Q: What does HSE06 + SOC give for electrons in orthorhombic lanthanum ditelluride (LaTe2) (space group No. 28)?
A: The S at carrier concentration 1e+18 cm⁻³ and T = 900 K is 93 uV/K, the S at carrier concentration 1e+19 cm⁻³ and T = 900 K is 90 uV/K, the S at carrier concentration 1e+20 cm⁻³ and T = 900 K is 46 uV/K and the S at carrier concentration 1e+21 cm⁻³ and T = 900 K is -81 uV/K.

Task: estimate the r2SCAN meta-GGA result for orthorhombic zinc metagermanate (ZnGeO3) (space group No. 51).
Answer: electron effective mass along b 0.27 m_e, effective electron mass in the c direction 0.36 m_e and electron effective mass along a 0.36 m_e

Task: estimate the r2SCAN meta-GGA result for monoclinic YAg2SbSe4 (space group No. 10).
Answer: average atomic basin volume of silver from Bader analysis 19.9 Å3, average atomic basin volume of yttrium from Bader analysis 15.3 Å3, average atomic basin volume of antimony from Bader analysis 22.1 Å3 and average atomic basin volume of selenium from Bader analysis 28.8 Å3

Q: What does r2SCAN meta-GGA give for tetragonal Mn3Zn (space group No. 123)?
A: The elastic stiffness constant C11 is 119 GPa, the elastic stiffness constant C12 is 77.2 GPa, the elastic stiffness constant C13 is 65.8 GPa, the elastic stiffness constant C33 is 122 GPa, the elastic stiffness constant C44 is 93.0 GPa and the elastic stiffness constant C66 is 98.2 GPa.